First-principles data

r²SCAN+rVV10 run on (001)-oriented TlNaBr4 surface (P2_1/c) finished: surface energy = 0.15 J/m²
DFT (LDA) run on (001)-oriented La3PAs2 surface (Immm), 12.9 Å thick film (remark: doubtful: it includes the strain energy of another functional's geometry) finished: surface energy = 1.24 J/m²
DFT (r2SCAN) run on CaY2O4 (Fd-3m), (310) surface finished: surface energy = 1.35 J/m²
DFT-PBEsol run on (110)-oriented HfScN2 surface (P4/mmm), 4.5 Å thick film finished: surface energy = 1.68 J/m²
DFT (r2SCAN) run on (110)-oriented Cu4Li2Na4SiTe7 surface (C222_1) finished: surface energy = 0.28 J/m²
DFT (r2SCAN) run on (130)-oriented K2SiAs2 surface (Ibam) finished: surface energy = 0.26 J/m²
DFT-PBEsol run on (11-20)-oriented BiSc2Te surface (R-3m), 6.2 Å thick film finished: surface energy = 0.93 J/m²
r²SCAN+D3(BJ)-ATM run on (10-10)-oriented AlInAg2Sc4 surface (R-3m), 7.0 Å thick film (remark: doubtful: it includes the strain energy of another functional's geometry) finished: surface energy = 1.59 J/m²